DFT results

We ran PBE on Mg2La in Fd-3m and found that its density of electronic states g(E) within roughly 0.2 eV on either side of the Fermi level is 0.907 states/eV per atom.

We ran r2SCAN on Fe2RbF6 in Imma and found that its density ρ is 3.68 g/cm3, its cohesive energy of the solid is 4.40 eV atom⁻¹ and its density of states at the Fermi level is 0.70 per eV per atom.

When Tl4OF2 in C2/m is calculated with HSE06, the theoretical minimum direct energy gap is 1.79 eV.

We ran r2SCAN on 10^19.15 cm⁻³ Ga-doped Si after growth at 1200 °C in 10^−3.5 bar of hydrogen followed by an anneal at 400 °C (remark: in holes, at the solubility limit) and found that its log₁₀(doping limit/cm⁻³) is 20.51.

When Pt3Pd3Fe2 in Pmmm is calculated with r2SCAN, the density ρ is 14.51 g/cm3, the decomposition energy ΔEd (compound minus competing phases) is 5 meV atom⁻¹, the cohesive energy of the solid is 5.07 eV atom⁻¹ and the density of states at the Fermi level is 0.63 per eV per atom.

When Fe2MnO4 in I-42d is calculated with r2SCAN+U, the density ρ is 4.25 g/cm3. In experiments on Fe2MnO4 (spinel, Fd-3m), the density is 5 g/cm³ (X-ray density).

We ran PET-OMAD-S (machine-learned potential) on Ga2PAs in Cm (+1.5% equibiaxial strain in (001)) and found that its E_strained − E_unstrained is 3.792 meV atom⁻¹ and its mean in-plane stress σ∥ (positive = tensile) is 1.872 GPa.

When PtK2Te2 in Immm is calculated with r2SCAN, the ε∞ (r2SCAN) is 6.46.

When Pd2BaP2 in I4/mmm is calculated with optB88-vdW, the atomic volume is 19.6 A^3/atom.

When Bi2Ba2O5 in P2_1/m is calculated with PBE, the total magnetic moment per atom is 0.00 μ_B/atom.

We ran r2SCAN+rVV10 on LiSrSbF6 in Pmn21 and found that its ΔHf is -3.12 eV atom⁻¹.

We ran r2SCAN+rVV10 on K3RbCl4 in Pm-3m and found that its atomic volume is 31.6 A^3/atom.